DFT results

crystal, space group, theory, spectral reflectance R(λ) at 450 nm [%], spectral reflectance R(λ) at 550 nm [%], spectral reflectance R(λ) at 633 nm [%], spectral reflectance R(λ) at 650 nm [%]
Y4As2PS, P2/m, r2SCAN meta-GGA, 33, 30, 27, 27
yttrium silver selenide (Y2AgSe), R-3m, r²SCAN+rVV10, 34, 32, 32, 34
intermetallic Mg2HfFeRh4, P4/mmm, r2SCAN meta-GGA, 55, 52, 54, 55
YCu4Sn, F-43m, r2SCAN meta-GGA, 64, 73, 72, 71
magnesium iron ruthenium carbide (MgFe2RuC), P4/mmm, r2SCAN meta-GGA, 46, 47, 46, 46
intermetallic YPt5Sn2, Immm, r2SCAN meta-GGA, 50, 53, 55, 55
ThCu2Si2, I4/mmm, r2SCAN meta-GGA, 53, 51, 49, 49
calcium cobalt zinc carbide (Ca2CoZnC), P4/mmm, r2SCAN meta-GGA, 51, 53, 47, 46
intermetallic Y2Pd2Ag3, C2/m, r2SCAN meta-GGA, 48, 46, 53, 54
Cu2HgSnTe2Se2, Fmm2, r²SCAN+rVV10, 31, 32, 31, 31
intermetallic Ta4Ir5Al, Pmmm, r2SCAN meta-GGA, 53, 50, 48, 47
Mo5Ge3C, P63/mcm, r2SCAN meta-GGA, 47, 50, 55, 56
ZrAg2Zn3, P4/mmm, r2SCAN meta-GGA, 42, 56, 71, 73
intermetallic LaNi4Zn8, I4/mmm, r2SCAN meta-GGA, 55, 56, 56, 56
Y4AuCSb, Cmcm, r2SCAN meta-GGA, 40, 42, 40, 40
NiIr3Zn4, I4/mmm, r2SCAN meta-GGA, 50, 52, 54, 55